Simulation summary

CdSiSb2 (space group #160) by rev-vdW-DF2 → unit cell volume (hexagonal axes) 378.4 Å³, number of atoms in the cell 12
InGa3N4 (space group P3m1) by revPBE+D3(BJ) → cell volume 99.46 Å³, number of formula units Z 1
Cs2NaPb3I9 (space group #164) by GGA-PBE → volume of the conventional unit cell (15 atoms) 779.0 Å³
Cu2Sb (space group #129) by GGA-PBE → unit cell volume (6 atoms) 99.90 Å³
ScZr2MgN (space group #123) by GGA-PBEsol → volume of the conventional unit cell 89.29 Å³, number of formula units Z 1
HI3 (space group #11) by r²SCAN+D3(BJ) → volume of the unit cell (Z = 2) 301.1 Å³, volume per atom 37.64 Å³
rock-salt AlSb by r²SCAN → unit-cell volume (Z = 4) 188.3 Å³
BaSbAs (space group P3m1) by PET-OMAD-S (machine-learned potential) (remark: doubtful) → cell volume 93.70 Å³, number of atoms in the cell 3, volume per atom 31.23 Å³
Na2TlBi (space group #225) by r²SCAN+rVV10 → volume of the conventional unit cell (Z = 4) 436.5 Å³
double perovskite Ba2MgWO6 by r²SCAN+SOC → volume of the conventional unit cell (40 atoms) 533.7 Å³
KBr3 (space group #60) by r²SCAN+rVV10 → unit-cell volume (Z = 4) 547.0 Å³
BaRh6Si4 (space group #187) by r²SCAN → cell volume (Z = 1) 166.0 Å³, volume per atom 15.09 Å³